{"compound": "GaAs3O9", "space_group": "Cc", "method": "r2SCAN", "remark": "signs depend on the cell's orientation", "electrons' part of the Pockels coefficient (r23) [pm/V]": 0.78, "electrons' part of the Pockels coefficient (r42) [pm/V]": 0.80, "electrons' part of the Pockels coefficient (r11) [pm/V]": 0.51, "electrons' part of the Pockels coefficient (r33) [pm/V]": -0.50, "electrons' part of the Pockels coefficient (r13) [pm/V]": -0.29, "electrons' part of the Pockels coefficient (r51) [pm/V]": -0.29}
{"compound": "HgMgS2", "space_group": "R3m", "method": "r2SCAN", "remark": "signs depend on the cell's orientation", "electrons' part of the Pockels coefficient (r22) [pm/V]": -3.23, "electrons' part of the Pockels coefficient (r51) [pm/V]": -0.42, "electrons' part of the Pockels coefficient (r33) [pm/V]": 2.87, "electrons' part of the Pockels coefficient (r13) [pm/V]": -0.39}
{"compound": "LiZnPO4·H2O", "space_group": "Pna21", "method": "r2SCAN", "remark": "signs depend on the cell's orientation", "electrons' part of the Pockels coefficient (r42) [pm/V]": 0.12, "electrons' part of the Pockels coefficient (r23) [pm/V]": 0.13, "electrons' part of the Pockels coefficient (r13) [pm/V]": 0.29, "electrons' part of the Pockels coefficient (r33) [pm/V]": -0.62, "electrons' part of the Pockels coefficient (r51) [pm/V]": 0.28}
{"compound": "RhAlCa2O5", "space_group": "Cmc21", "method": "r2SCAN", "remark": "signs depend on the cell's orientation", "electrons' part of the Pockels coefficient (r33) [pm/V]": -0.07, "electrons' part of the Pockels coefficient (r42) [pm/V]": -0.76, "electrons' part of the Pockels coefficient (r13) [pm/V]": 0.31, "electrons' part of the Pockels coefficient (r51) [pm/V]": 0.42, "electrons' part of the Pockels coefficient (r23) [pm/V]": -0.66}
{"compound": "GaBiO2S", "space_group": "P4mm", "method": "r2SCAN", "remark": "signs depend on the cell's orientation", "electrons' part of the Pockels coefficient (r51) [pm/V]": 1.66, "electrons' part of the Pockels coefficient (r13) [pm/V]": 1.35, "electrons' part of the Pockels coefficient (r33) [pm/V]": -0.65}
{"compound": "Mg2TeS", "space_group": "P3m1", "method": "r2SCAN and r2SCAN+rVV10", "remark": "signs depend on the cell's orientation", "electrons' part of the Pockels coefficient (r33) [pm/V]": 0.31, "electrons' part of the Pockels coefficient (r13) [pm/V]": -0.34, "electrons' part of the Pockels coefficient (r22) [pm/V]": 0.16, "electrons' part of the Pockels coefficient (r51) [pm/V]": -0.33}
{"compound": "CdC2H3PO3·H2O", "space_group": "Pmn21", "method": "r2SCAN and r2SCAN+rVV10", "remark": "signs depend on the cell's orientation", "electrons' part of the Pockels coefficient (r33) [pm/V]": 0.48, "electrons' part of the Pockels coefficient (r23) [pm/V]": -0.16, "electrons' part of the Pockels coefficient (r13) [pm/V]": -0.13, "electrons' part of the Pockels coefficient (r51) [pm/V]": -0.11, "electrons' part of the Pockels coefficient (r42) [pm/V]": -0.15}
{"compound": "Cd2MgS3", "space_group": "Cmc21", "method": "r2SCAN", "remark": "signs depend on the cell's orientation", "electrons' part of the Pockels coefficient (r33) [pm/V]": -1.44, "electrons' part of the Pockels coefficient (r23) [pm/V]": 0.78, "electrons' part of the Pockels coefficient (r42) [pm/V]": 0.77, "electrons' part of the Pockels coefficient (r51) [pm/V]": 0.70, "electrons' part of the Pockels coefficient (r13) [pm/V]": 0.71}
{"compound": "InIrZrMg", "space_group": "F-43m", "method": "r2SCAN", "remark": "signs depend on the cell's orientation", "electrons' part of the Pockels coefficient (r41) [pm/V]": 0.34}
{"compound": "Al12CaO19", "space_group": "P63mc", "method": "r2SCAN", "remark": "signs depend on the cell's orientation", "electrons' part of the Pockels coefficient (r33) [pm/V]": 0.03, "electrons' part of the Pockels coefficient (r51) [pm/V]": -0.04, "electrons' part of the Pockels coefficient (r13) [pm/V]": -0.04}
{"compound": "MoW2Se6", "space_group": "P3m1", "method": "r2SCAN and r2SCAN+rVV10", "remark": "signs depend on the cell's orientation", "electrons' part of the Pockels coefficient (r33) [pm/V]": -0.12, "electrons' part of the Pockels coefficient (r51) [pm/V]": 0.04, "electrons' part of the Pockels coefficient (r13) [pm/V]": 0.01, "electrons' part of the Pockels coefficient (r22) [pm/V]": -0.03}
{"compound": "Ge3Te2Se", "space_group": "P3m1", "method": "r2SCAN and r2SCAN+rVV10", "remark": "signs depend on the cell's orientation", "electrons' part of the Pockels coefficient (r51) [pm/V]": 6.07, "electrons' part of the Pockels coefficient (r22) [pm/V]": -4.40, "electrons' part of the Pockels coefficient (r13) [pm/V]": 4.81, "electrons' part of the Pockels coefficient (r33) [pm/V]": 0.40}